Calculated properties

Q: What does r²SCAN+rVV10 give for Ag2NiVSe4 (P-42m)?
A: The pressure derivative of the band gap is -58.3 meV/GPa, the theoretical derivative of the band gap with respect to ln V is 1.70 eV, the theoretical hydrostatic deformation potential of the lowest direct gap (dE/d ln V) is 1.29 eV, the slope of ln(magnetic moment) vs. ln(volume) is 0.39 and the bulk modulus of elasticity is 29.2 GPa.

Q: What does PBE0 give for the Hf_Si-Li_i complex in α-quartz silicon(IV) oxide (remark: the host may rearrange around Hf_Si–Li_i(-1))?
A: The trap level Et − Ev (+1/-1) is 6.61 eV.

Q: What does r²SCAN with HSE06's shift give for Hf0.58Zr0.28La0.14O0.886N0.696 glass (remark: a learned potential made the glass)?
A: The theoretical optical band gap (Tauc) is 3.140 eV and the index of refraction (n) for 633 nm light is 2.452.

Q: What does r²SCAN+rVV10 give for the (110) surface of LiSnSe2 (Cm) (remark: perhaps lowered by a distortion)?
A: The surface energy per unit area is 0.4 J m-2.

Task: estimate the DFT (r2SCAN) result for Na5OsO6 (C2/m).
Answer: ⟨V_Bader⟩(Na) 7.9 Å3, ⟨V_Bader⟩(Os) 9.6 Å3 and ⟨V_Bader⟩(O) 15.4 Å3

Q: What does r²SCAN with spin–orbit coupling give for hole carriers in AgGeF5 (C2/c) (remark: The holes are so heavy that they may hop rather than move in bands, which the calculation assumes)?
A: The absolute Seebeck coefficient S(T = 900 K) at doping level N = 1e+18 cm⁻³ is 900 μV K⁻¹, the absolute Seebeck coefficient S(T = 900 K) at doping level N = 1e+19 cm⁻³ is 701 μV K⁻¹, the absolute Seebeck coefficient S(T = 900 K) at doping level N = 1e+20 cm⁻³ is 502 μV K⁻¹ and the absolute Seebeck coefficient S(T = 900 K) at doping level N = 1e+21 cm⁻³ is 303 μV K⁻¹.

Task: estimate the hybrid DFT (HSE06) result for Rb2YPaTe4 (P2/m).
Answer: theoretical bandgap 0.0 eV

Task: estimate the r²SCAN+rVV10 result for a neutral Mg-on-Co antisite (site 3 of 4) in Mg3HfCo8 (P3m1) (36-atom cell, from the pure elements) (remark: doubtful: it includes the strain energy of another functional's geometry).
Answer: formation energy 1.0 eV

Q: What does r²SCAN+rVV10 give for C2H12N6O8S2Zn (I-42d)?
A: The in-plane (ab) electron effective mass is 0.65 m₀ and the electron effective mass along the c axis is 0.59 m₀.

Task: estimate the PET-MAD-S 1.6 (machine-learned potential) result for Sc4As3S (Cmmm).
Answer: V/N 20 Å3/atom

Q: What does hybrid DFT (HSE06) give for a (10-11)-oriented surface of SrTiO3 (strontium titanium trioxide) (R-3) (13.3 Å film)?
A: The surface energy per unit area is 0.7 J m-2.

Task: estimate the SevenNet-l3i5 (machine-learned potential) result for MnFe2Si (Fm-3m) (remark: without LO-TO splitting).
Answer: highest optical phonon frequency at Γ 350 cm^-1